With GGA-PBEsol, we obtain for CaCu3Ti2 [No. 123] a cell volume (Z = 1) of 96.18 Å³.
Calculations on Ba2FeH6 [Fm-3m] with r²SCAN yield a cell volume (Z = 4) of 483.5 Å³.
Calculations on Ga5InN6 [No. 8] with GGA-PBEsol yield a cell volume (24 atoms) of 287.9 Å³.
With MACE-MPA-0 (machine-learned potential), we obtain for O4TaTi [No. 109] a cell volume of 275.7 Å³, a number of formula units Z of 4 and a volume per atom of 11.49 Å³.
With PET-OMat-S (machine-learned potential), we obtain for D022 niobium trialuminide a cell volume of 128.2 Å³ and a number of formula units Z of 2.
Calculations on BeO2 (beryllium peroxide) [No. 205] with GGA-PBEsol yield a cell volume (Z = 4) of 78.01 Å³.
With r²SCAN, we obtain for CaB2C6 [Amm2] a cell volume of 205.9 Å³ and a number of formula units Z of 2.
With rMS-RPBEl, we obtain for Au2InGaSe4 [I-42m] a cell volume (16 atoms) of 423.1 Å³.
With MACE-MPA-0 (machine-learned potential), we obtain for YTaO4 (yttrium tantalate) [No. 115] a cell volume (Z = 1) of 70.06 Å³.
With r²SCAN, we obtain for As2CaNi [No. 63] a cell volume (16 atoms) of 299.0 Å³.
Calculations on CoPtAl2 [P21] with PET-OMat-S (machine-learned potential) yield a cell volume of 108.5 Å³ and a number of atoms in the cell of 8.
Calculations on HfPt [No. 11] with HSE12s yield a cell volume of 74.55 Å³ and a number of formula units Z of 2.
With GGA-PBE, we obtain for C2Gd6O5 [No. 12] a cell volume of 434.2 Å³ and a number of formula units Z of 2.
With GGA-PBE, we obtain for RbSbF6 (rubidium hexafluoroantimonate) [No. 148] a cell volume (hexagonal axes) of 443.3 Å³ and a number of formula units Z of 3.
With PET-OMAD-S (machine-learned potential), we obtain for Al2Ga2N3P [No. 25] a cell volume of 102.2 Å³ and a number of atoms in the cell of 8.
Calculations on AcBrCl2 [No. 6] with r2SCAN+rVV10 yield a cell volume (8 atoms) of 240.1 Å³.
With GGA-PBEsol, we obtain for TaAu [P4/nmm] a cell volume (4 atoms) of 68.90 Å³.
Calculations on O6PdPt2Sr [No. 65] with LAK yield a cell volume (20 atoms) of 256.2 Å³.
Calculations on AlSe3Ti [No. 62] with r²SCAN yield a cell volume of 407.1 Å³ and a number of atoms in the cell of 20.
Calculations on Co3Cu8Ni [No. 164] with HSEsol yield a cell volume (12 atoms) of 137.6 Å³ and a volume per atom of 11.47 Å³.
With GGA-PBEsol, we obtain for CoHf4 [No. 72] a cell volume of 387.0 Å³ and a number of atoms in the cell of 20.
With GGA-PBEsol, we obtain for CdClSbTe2 [No. 12] a cell volume of 605.1 Å³ and a number of formula units Z of 4.
With r²SCAN, we obtain for Ba2Cu3AgO4 [C2/m] a cell volume of 340.3 Å³ and a number of formula units Z of 2.
Calculations on Mg20PdZr9O40 [C2/m] with r²SCAN yield a cell volume (Z = 2) of 1789 Å³.
With MACE-MPA-0 (machine-learned potential), we obtain for Hf2Ni4P4Zr [No. 121] a cell volume (22 atoms) of 324.0 Å³.
With r²SCAN, we obtain for Cd4ZnO5 [R3m] a cell volume (hexagonal axes) of 460.2 Å³ and a number of formula units Z of 3.
Calculations on GaN4ScY2 [No. 47] with PET-MAD-S 1.6 (machine-learned potential) yield a cell volume of 102.6 Å³ and a number of formula units Z of 1.
With r²SCAN, we obtain for LaCu2Si2 [I4/mmm] a cell volume (10 atoms) of 170.3 Å³.
Calculations on CsZnF3 (cesium zinc trifluoride) [No. 221] with PET-MAD-S 1.6 (machine-learned potential) yield a cell volume of 74.81 Å³ and a number of formula units Z of 1.
Calculations on H3O2OsTh2 [No. 71] with r2SCAN+rVV10 yield a cell volume of 194.9 Å³ and a number of atoms in the cell of 16.
Calculations on HfAuB4 [P6/mmm] with LDA yield a cell volume (6 atoms) of 59.82 Å³.
With MACE-MPA-0 (machine-learned potential), we obtain for ZnOsO4 [P2/c] a cell volume of 135.6 Å³ and a number of formula units Z of 2.